Calculated properties

Compound	Space group	System	Functional	Remark	Result
CsAg3Se2	C2/m	-	r2SCAN+rVV10	-	E_f -0.5 eV atom⁻¹
Pb4CdSTe4	R-3m	under an applied pressure of 4 GPa	CAM-B3LYP	-	computed band gap 2.8 eV
Bi6SiTe10	R-3m	vacant Bi site, 6c site at fractional coordinates (0, 0, 0.3), growth optimized for forming this defect	r2SCAN+rVV10 with HSE06 band edges	By its imaginary polar vibration the perfect crystal would distort at 0 K, and these numbers are for the undistorted form	defect formation energy E^f for a mid-gap Fermi level 1.13 eV
NiIr2	Immm	-	r²SCAN	-	Eliashberg coupling constant λ 0.37; share of the total EPC constant due to the three lowest-frequency phonon branches 41 %; superconducting transition temperature 0.17 K; anisotropic T_c 0.24 K; McMillan T_c 0.19 K; Tc (Allen-Dynes) 0.20 K